{"compound": "Ba2AuAs", "space_group": "Fm-3m", "method": "PBEsol+D3(BJ)", "unit-cell volume [Å³]": 463.1, "number of atoms in the cell": 16, "volume per atom [Å³]": 28.94}
{"compound": "Y2Pt3AuSi4", "space_group": "P-4m2", "method": "r²SCAN", "unit-cell volume [Å³]": 174.6, "number of formula units Z": 1}
{"compound": "Zr2Cu", "space_group": "C2/m, monoclinic", "method": "PBEsol", "cell volume [Å³]": 225.6, "number of atoms in the cell": 12}
{"compound": "trilithium antimonide (Li3Sb)", "space_group": "Fm-3m, cubic", "method": "r²SCAN", "volume of the conventional unit cell (16 atoms) [Å³]": 278.7}
{"compound": "VTaO5", "space_group": "Pm, monoclinic", "method": "PET-OMat-S (machine-learned potential)", "unit-cell volume (7 atoms) [Å³]": 90.91}
{"compound": "Bi3CeK4S8", "space_group": "R-3m, rhombohedral", "method": "r²SCAN+rVV10", "volume of the conventional unit cell (hexagonal axes, 48 atoms) [Å³]": 1300}
{"compound": "wurtzite HgTe", "space_group": "P63mc", "method": "PBE+D3", "remark": "doubtful", "conventional cell volume (4 atoms) [Å³]": 141.2}
{"compound": "InGaN2", "space_group": "P-4m2", "method": "LDA", "unit cell volume [Å³]": 52.54, "number of atoms in the cell": 4}
{"compound": "GaInBaF6", "space_group": "P3m1, trigonal", "method": "r²SCAN", "volume of the conventional unit cell [Å³]": 134.2, "number of formula units Z": 1}
{"compound": "yttrium orthoscandate (YScO3)", "space_group": "Pnma, orthorhombic", "method": "r²SCAN", "cell volume (Z = 4) [Å³]": 246.3}
{"compound": "methyl cyanide (C2H3N)", "space_group": "P21/c, monoclinic", "method": "r²SCAN+D3(BJ)", "unit cell volume (Z = 4) [Å³]": 233.1}
{"compound": "SnSrF4", "space_group": "R-3m, rhombohedral", "method": "SevenNet-l3i5 (machine-learned potential)", "volume of the unit cell (hexagonal axes, Z = 3) [Å³]": 302.6, "volume per atom [Å³]": 16.81}
{"compound": "VMg4O5", "space_group": "I4/m, tetragonal", "method": "HSE06", "conventional cell volume [Å³]": 188.8, "number of formula units Z": 2, "volume per atom [Å³]": 9.440}
{"compound": "Nb2KCsO6", "space_group": "Amm2, orthorhombic", "method": "MS0", "unit-cell volume (20 atoms) [Å³]": 298.8, "volume per atom [Å³]": 14.94}
{"compound": "In3AgAu2Y2Ca", "space_group": "Cm, monoclinic", "method": "PBEsol", "conventional cell volume (Z = 4) [Å³]": 806.9}
{"compound": "CrVAs2", "space_group": "Pmc21, orthorhombic", "method": "r²SCAN", "volume of the unit cell (8 atoms) [Å³]": 116.2}
{"compound": "Hg3ZnTeSe3", "space_group": "Cm, monoclinic", "method": "PET-OMat-S+D3(BJ) (machine-learned potential)", "conventional cell volume [Å³]": 464.9, "number of formula units Z": 2, "volume per atom [Å³]": 29.06}
{"compound": "YLaCa2Se4", "space_group": "P2/m, monoclinic", "method": "r²SCAN+rVV10", "conventional cell volume (Z = 1) [Å³]": 205.5}
{"compound": "Zn4CoHf5", "space_group": "P4/mmm, tetragonal", "method": "r²SCAN", "unit-cell volume (10 atoms) [Å³]": 171.7, "volume per atom [Å³]": 17.17}
{"compound": "ZnRh2KP", "space_group": "P4/nmm, tetragonal", "method": "r²SCAN", "conventional cell volume [Å³]": 222.6, "number of formula units Z": 2}
{"compound": "Pb6I7Br7", "space_group": "C2/m", "method": "r²SCAN+rVV10", "unit cell volume [Å³]": 1426, "number of formula units Z": 2}
{"compound": "AlCuMg2S4", "space_group": "I-42m, tetragonal", "method": "PBEsol", "conventional cell volume [Å³]": 324.4, "number of atoms in the cell": 16}
{"compound": "Pd2BaSi2", "space_group": "P4/mmm, tetragonal", "method": "r²SCAN", "volume of the unit cell (Z = 1) [Å³]": 100.8, "volume per atom [Å³]": 20.15}
{"compound": "InNiO3", "space_group": "Pnma", "method": "r²SCAN+rVV10", "unit-cell volume [Å³]": 199.2, "number of formula units Z": 4}